tetragonal La3Ti2ScO9 in P4/mmm, tetragonal by MACE-MPA-0 (machine-learned potential) => cell volume 190.6 Å³, number of atoms in the cell 15
simple cubic elemental tin by SevenNet-0 (machine-learned potential) => unit cell volume 29.52 Å³, number of atoms in the cell 1, volume per atom 29.52 Å³
cubic ScB12 (scandium dodecaboride) in Fm-3m, cubic by HISS => unit cell volume (52 atoms) 397.2 Å³, volume per atom 7.638 Å³
tetragonal CaIn2Bi in P4/mmm, tetragonal by WC => volume of the unit cell (4 atoms) 109.9 Å³
tetragonal LiSrAs in P4/nmm, tetragonal by LDA => cell volume V (6 atoms) 132.3 Å³, volume per atom 22.04 Å³
monoclinic Hg2SO4 (dimercury sulfate) in P2/c, monoclinic by PET-OMat-S+D3(BJ) (machine-learned potential) => cell volume (14 atoms) 243.3 Å³, volume per atom 17.38 Å³
tetragonal Na2BaAg2Se3 in P-4m2, tetragonal by r2SCAN+rVV10 => unit cell volume 196.1 Å³, number of atoms in the cell 8
hexagonal Ti6PdSb2 in P-62m, hexagonal by PBEsol => unit cell volume (Z = 1) 158.0 Å³, volume per atom 17.56 Å³
orthorhombic YCuTi2O6 in Pmn2_1, orthorhombic by r2SCAN => volume of the unit cell 220.2 Å³, number of atoms in the cell 20
LiAgB2O4 in I-4 by r2SCAN+rVV10 => unit cell volume 135.0 Å³, number of atoms in the cell 16
tetragonal K2Rh2Zn4As5 in I4/mmm, tetragonal by r2SCAN => volume of the unit cell 559.3 Å³, number of formula units Z 2
trigonal Sr3Fe2NbO9 in P-3m1, trigonal by r2SCAN+U => cell volume (Z = 1) 183.0 Å³, volume per atom 12.20 Å³